Calculated properties

Calculations on Fe3OF5 (C2/m, no. 12) with r2SCAN+U yield a convex hull distance ΔE_hull of 14 meV/atom and a calculated density of 4.37 g/cm3.
Calculations on K2Pd3S4 (Fddd, no. 70) with r2SCAN meta-GGA yield a convex hull distance ΔE_hull of 0.0 meV/atom, an atomization energy per atom of 3.71 eV atom⁻¹ and a calculated density of 4.13 g/cm3.
With r2SCAN meta-GGA, we obtain for CaCeGeO5 (C2/c, no. 15) a convex hull distance ΔE_hull of 103 meV/atom, an atomization energy per atom of 5.89 eV atom⁻¹ and a calculated density of 4.70 g/cm3.
With r2SCAN+rVV10, we obtain for C11H8Br3O7Re (P-1) a convex hull distance ΔE_hull of 253 meV/atom, an atomization energy per atom of 4.98 eV atom⁻¹, a calculated density of 3.00 g/cm3 and a DFT+SOC formation energy of -0.448 eV atom⁻¹.